Simulation summary

SnRhSc₂ (P4/mmm) was studied in r2SCAN meta-GGA, where its E above hull equals 96 meV per atom, its cohesive energy of the solid equals 4.99 eV atom⁻¹, its density of states at the Fermi level equals 0.50 per eV per atom, its unrenormalized Sommerfeld coefficient γ0 equals 4.72 mJ/(mol K²), its density equals 6.59 g cm⁻³ and its spin-orbit-corrected formation energy per atom equals -0.798 eV atom⁻¹.